According to r²SCAN, Ac2 Ag1 In3 (Cm, No. 8) has an average interband ε₂ between 800 and 2500 nm of 38.
At the r²SCAN level, B1 Ba2 Ga1 Pd6 (R$\bar{3}$m, No. 166) shows an average interband ε₂ between 800 and 2500 nm of 25.
According to r²SCAN, Ba1 Mg2 Pt2 (I4/mmm, No. 139) has an average interband ε₂ between 800 and 2500 nm of 28.
According to r²SCAN, Cu1 La1 Pt1 Sn2 (I$\bar{4}$m2, No. 119) has an average interband ε₂ between 800 and 2500 nm of 19.
At the r²SCAN level, Al1 Ir1 Sc4 Zn2 (R$\bar{3}$m, No. 166) shows an average interband ε₂ between 800 and 2500 nm of 31.
According to r²SCAN, In1 Ti2 Zn1 (P4/mmm, No. 123) has an average interband ε₂ between 800 and 2500 nm of 27.
According to r²SCAN, Ag1 Al3 Ba2 Ga4 (P$\bar{4}$m2, No. 115) has an average interband ε₂ between 800 and 2500 nm of 29.
According to r²SCAN, B1 Ir2 Ru1 Sc1 (P4/mmm, No. 123) has an average interband ε₂ between 800 and 2500 nm of 17.
At the r²SCAN level, Mn3 Nb1 V2 (P4/mmm, No. 123) shows an average interband ε₂ between 800 and 2500 nm of 44.
At the r²SCAN level, Al2 Ge4 Y3 (P$\bar{1}$, No. 2) shows an average interband ε₂ between 800 and 2500 nm of 36.
At the r²SCAN level, Ga2 Hf5 N3 (R$\bar{3}$m, No. 166) shows an average interband ε₂ between 800 and 2500 nm of 35.
At the r²SCAN level, B6 Sc1 Y2 (Pbam, No. 55) shows an average interband ε₂ between 800 and 2500 nm of 18.
According to r²SCAN, Au1 Cu2 Zn1 (Pmm2, No. 25) has an average interband ε₂ between 800 and 2500 nm of 27.
According to r²SCAN, Cu1 Pd8 Te2 (Immm, No. 71) has an average interband ε₂ between 800 and 2500 nm of 48.
At the r²SCAN level, Cr4 Rh1 Ta5 (P4/mmm, No. 123) shows an average interband ε₂ between 800 and 2500 nm of 44.
At the r²SCAN level, Al3 Zr2 (P4/m, No. 83) shows an average interband ε₂ between 800 and 2500 nm of 37.